First-principles data

SrMg$_{2}$Al$_{9}$ in R$\bar{3}$m, no. 166 / r²SCAN / aluminum 3p occupation number per atom 2.4 / barycentre of the filled part of the Al 3p band referenced to the Fermi energy -3.66 eV
TiVMo$_{4}$ in C2/m, no. 12 / r²SCAN / titanium 3d occupation number per atom 2.8 / barycentre of the filled part of the Ti 3d band referenced to the Fermi energy -1.61 eV / vanadium 3d occupation number per atom 3.8 / barycentre of the filled part of the V 3d band referenced to the Fermi energy -1.63 eV / molybdenum 4d occupation number per atom 5.3 / barycentre of the filled part of the Mo 4d band referenced to the Fermi energy -2.23 eV
Ba3GeO5 in P-43m / r²SCAN / oxygen 2p occupation number per atom 5.3 / normalized first moment of the occupied O 2p projected density of states about the VBM -2.30 eV
Ti6RhGa5 in Immm / r²SCAN / titanium 3d occupation number per atom 2.9 / barycentre of the filled part of the Ti 3d band referenced to the Fermi energy -1.71 eV / rhodium 4d occupation number per atom 8.2 / barycentre of the filled part of the Rh 4d band referenced to the Fermi energy -3.05 eV / gallium 4s occupation number per atom 1.1 / barycentre of the filled part of the Ga 4s band referenced to the Fermi energy -7.05 eV
ordered TiTe$_{0.5}$S$_{1.5}$ in Pm, no. 6 / r2SCAN+rVV10 / sulfur 3p occupation number per atom 4.6 / barycentre of the filled part of the S 3p band referenced to the Fermi energy -3.58 eV
HfNi$_{2}$Ir in P4/mmm, no. 123 / r²SCAN / hafnium 5d occupation number per atom 3.2 / barycentre of the filled part of the Hf 5d band referenced to the Fermi energy -3.30 eV / nickel 3d occupation number per atom 8.8 / barycentre of the filled part of the Ni 3d band referenced to the Fermi energy -1.92 eV / iridium 5d occupation number per atom 8.1 / barycentre of the filled part of the Ir 5d band referenced to the Fermi energy -3.07 eV
La6Pd2Au in Immm / r²SCAN / gold 5d occupation number per atom 9.5 / barycentre of the filled part of the Au 5d band referenced to the Fermi energy -4.69 eV
Ti$_{12}$PtAl$_{3}$ in P4/mmm, no. 123 / r²SCAN / titanium 3d occupation number per atom 2.9 / barycentre of the filled part of the Ti 3d band referenced to the Fermi energy -1.27 eV / platinum 5d occupation number per atom 8.9 / barycentre of the filled part of the Pt 5d band referenced to the Fermi energy -3.86 eV / aluminum 3p occupation number per atom 2.7 / barycentre of the filled part of the Al 3p band referenced to the Fermi energy -2.43 eV
Eu$_{3}$Al$_{2}$P$_{4}$ in C2/c, no. 15 / r²SCAN / europium 5d occupation number per atom 1.4 / europium 4f occupation number per atom 6.9 / barycentre of the filled part of the Eu 4f band referenced to the Fermi energy -0.38 eV / aluminum 3p occupation number per atom 1.8 / phosphorus 3p occupation number per atom 3.9 / barycentre of the filled part of the P 3p band referenced to the Fermi energy -3.30 eV
K$_{3}$Ac$_{2}$ScS$_{6}$ in C2/m, no. 12 / r2SCAN+rVV10 / potassium 3p occupation number per atom 6.0 / normalized first moment of the occupied K 3p projected density of states about the VBM -12.58 eV / scandium 3d occupation number per atom 1.5 / actinium 6d occupation number per atom 1.8 / actinium 5f occupation number per atom 0.5 / normalized first moment of the occupied Ac 5f projected density of states about the VBM -1.91 eV
BaCaHfZrO$_{6}$ in F$\bar{4}$3m, no. 216 / r²SCAN / barium 5p occupation number per atom 5.9 / normalized first moment of the occupied Ba 5p projected density of states about the VBM -10.48 eV / hafnium 5d occupation number per atom 1.8 / normalized first moment of the occupied Hf 5d projected density of states about the VBM -2.92 eV / zirconium 4d occupation number per atom 1.8 / normalized first moment of the occupied Zr 4d projected density of states about the VBM -2.94 eV
Eu$_{2}$NiH$_{6}$ in I4/mmm, no. 139 / r²SCAN / hydrogen 1s occupation number per atom 1.1 / barycentre of the filled part of the H 1s band referenced to the Fermi energy -4.82 eV
La$_{3}$Pd$_{3}$Ge in Imm2, no. 44 / r²SCAN / lanthanum 5d occupation number per atom 2.0 / barycentre of the filled part of the La 5d band referenced to the Fermi energy -2.16 eV / lanthanum 4f occupation number per atom 0.2 / barycentre of the filled part of the La 4f band referenced to the Fermi energy -1.94 eV / palladium 4d occupation number per atom 9.2 / barycentre of the filled part of the Pd 4d band referenced to the Fermi energy -3.35 eV
Ba$_{2}$AcPuO$_{6}$ in P2$_{1}$/c, no. 14 / r2SCAN+U / plutonium 6d occupation number per atom 1.6 / normalized first moment of the occupied Pu 6d projected density of states about the VBM -2.78 eV / plutonium 5f occupation number per atom 4.6 / normalized first moment of the occupied Pu 5f projected density of states about the VBM -1.38 eV / oxygen 2p occupation number per atom 4.9 / normalized first moment of the occupied O 2p projected density of states about the VBM -1.83 eV
Mn$_{5}$Ge$_{3}$ in I4/mcm, no. 140 / r²SCAN / manganese 3d occupation number per atom 5.7 / barycentre of the filled part of the Mn 3d band referenced to the Fermi energy -2.71 eV / germanium 4s occupation number per atom 1.5 / barycentre of the filled part of the Ge 4s band referenced to the Fermi energy -9.28 eV / germanium 4p occupation number per atom 3.4 / barycentre of the filled part of the Ge 4p band referenced to the Fermi energy -3.72 eV
NaBi$_{2}$Sb$_{3}$O$_{11}$ in Pn$\bar{3}$, no. 201 / r²SCAN / antimony 5p occupation number per atom 1.1 / normalized first moment of the occupied Sb 5p projected density of states about the VBM -4.61 eV / oxygen 2p occupation number per atom 5.0 / normalized first moment of the occupied O 2p projected density of states about the VBM -2.22 eV
LaMn$_{2}$Rh$_{3}$ in P6/mmm, no. 191 / r²SCAN / rhodium 4d occupation number per atom 8.4 / barycentre of the filled part of the Rh 4d band referenced to the Fermi energy -2.45 eV
Rh$_{2}$Ir$_{3}$ in I4/mmm, no. 139 / r²SCAN / rhodium 4d occupation number per atom 8.1 / barycentre of the filled part of the Rh 4d band referenced to the Fermi energy -3.36 eV / iridium 5d occupation number per atom 7.8 / barycentre of the filled part of the Ir 5d band referenced to the Fermi energy -3.85 eV
BaRhAs$_{2}$ in Fmm2, no. 42 / r²SCAN / barium 5p occupation number per atom 6.0 / barycentre of the filled part of the Ba 5p band referenced to the Fermi energy -13.83 eV / rhodium 4d occupation number per atom 8.3 / barycentre of the filled part of the Rh 4d band referenced to the Fermi energy -3.36 eV / arsenic 4s occupation number per atom 1.7 / barycentre of the filled part of the As 4s band referenced to the Fermi energy -11.19 eV
PtCu$_{5}$Al$_{6}$ in Immm, no. 71 / r²SCAN / platinum 5d occupation number per atom 9.1 / barycentre of the filled part of the Pt 5d band referenced to the Fermi energy -5.17 eV / copper 3d occupation number per atom 9.7 / barycentre of the filled part of the Cu 3d band referenced to the Fermi energy -4.54 eV / aluminum 3p occupation number per atom 2.5 / barycentre of the filled part of the Al 3p band referenced to the Fermi energy -5.02 eV
BiMgTeO$_{6}$ in P$\bar{3}$1c, no. 163 / r²SCAN / bismuth 6s occupation number per atom 1.5 / barycentre of the filled part of the Bi 6s band referenced to the Fermi energy -8.72 eV / bismuth 6p occupation number per atom 1.2 / barycentre of the filled part of the Bi 6p band referenced to the Fermi energy -4.79 eV / tellurium 5s occupation number per atom 0.7 / barycentre of the filled part of the Te 5s band referenced to the Fermi energy -9.94 eV
Cs$_{3}$Ag$_{2}$PbF$_{9}$ in P$\bar{3}$m1, no. 164 / r²SCAN / lead 6p occupation number per atom 0.7 / barycentre of the filled part of the Pb 6p band referenced to the Fermi energy -5.29 eV / fluorine 2p occupation number per atom 5.7 / barycentre of the filled part of the F 2p band referenced to the Fermi energy -3.82 eV
Mg$_{3}$Ag$_{3}$Au$_{2}$ in Pmmm, no. 47 / r²SCAN / silver 4d occupation number per atom 9.9 / barycentre of the filled part of the Ag 4d band referenced to the Fermi energy -5.15 eV / gold 5d occupation number per atom 9.8 / barycentre of the filled part of the Au 5d band referenced to the Fermi energy -4.89 eV
Tl$_{2}$Cu$_{2}$CrSe$_{4}$ in C2/m, no. 12 / r²SCAN / thallium 6s occupation number per atom 1.9 / barycentre of the filled part of the Tl 6s band referenced to the Fermi energy -4.98 eV / thallium 6p occupation number per atom 1.0 / copper 3d occupation number per atom 9.7 / barycentre of the filled part of the Cu 3d band referenced to the Fermi energy -2.41 eV / chromium 3d occupation number per atom 4.7
ThZr2F12 in C2/m / r²SCAN / fluorine 2p occupation number per atom 5.5 / normalized first moment of the occupied F 2p projected density of states about the VBM -1.69 eV
C$_{22}$H$_{20}$F$_{12}$HgN$_{4}$P$_{2}$ in P$\bar{1}$, no. 2 / r2SCAN+rVV10 / nitrogen 2p occupation number per atom 3.1 / normalized first moment of the occupied N 2p projected density of states about the VBM -5.87 eV / hydrogen 1s occupation number per atom 0.7 / normalized first moment of the occupied H 1s projected density of states about the VBM -5.62 eV / mercury 5d occupation number per atom 9.8 / normalized first moment of the occupied Hg 5d projected density of states about the VBM -5.93 eV
Ni(VO)$_{2}$(PO$_{4}$)$_{2}$ in P2$_{1}$/c, no. 14 / r2SCAN+U / oxygen 2p occupation number per atom 5.0 / normalized first moment of the occupied O 2p projected density of states about the VBM -4.21 eV
HfNbSi2P2 in P4mm / r²SCAN / hafnium 5d occupation number per atom 3.2 / barycentre of the filled part of the Hf 5d band referenced to the Fermi energy -3.10 eV / niobium 4d occupation number per atom 4.3 / barycentre of the filled part of the Nb 4d band referenced to the Fermi energy -3.10 eV / silicon 3p occupation number per atom 2.8 / phosphorus 3p occupation number per atom 3.5
Ca$_{2}$Pd$_{4}$GeAs$_{3}$ in P$\bar{4}$m2, no. 115 / r²SCAN / palladium 4d occupation number per atom 9.3 / barycentre of the filled part of the Pd 4d band referenced to the Fermi energy -3.50 eV / germanium 4s occupation number per atom 1.6 / barycentre of the filled part of the Ge 4s band referenced to the Fermi energy -8.36 eV / germanium 4p occupation number per atom 2.9 / barycentre of the filled part of the Ge 4p band referenced to the Fermi energy -3.40 eV
Li$_{6}$CrH$_{8}$ in Fm$\bar{3}$m, no. 225 / r²SCAN / chromium 3d occupation number per atom 4.9 / barycentre of the filled part of the Cr 3d band referenced to the Fermi energy -3.74 eV / hydrogen 1s occupation number per atom 1.5 / barycentre of the filled part of the H 1s band referenced to the Fermi energy -5.46 eV
Ba$_{2}$SiS$_{8}$O$_{28}$ in P2$_{1}$/c, no. 14 / r²SCAN / barium 5p occupation number per atom 6.0 / normalized first moment of the occupied Ba 5p projected density of states about the VBM -9.92 eV / silicon 3p occupation number per atom 1.0 / normalized first moment of the occupied Si 3p projected density of states about the VBM -8.60 eV / sulfur 3p occupation number per atom 1.3 / normalized first moment of the occupied S 3p projected density of states about the VBM -6.57 eV
Y$_{5}$PdZn$_{4}$ in P4/mmm, no. 123 / r²SCAN / yttrium 4d occupation number per atom 2.4 / barycentre of the filled part of the Y 4d band referenced to the Fermi energy -1.84 eV / palladium 4d occupation number per atom 9.3 / barycentre of the filled part of the Pd 4d band referenced to the Fermi energy -3.36 eV / zinc 3d occupation number per atom 9.9 / barycentre of the filled part of the Zn 3d band referenced to the Fermi energy -7.21 eV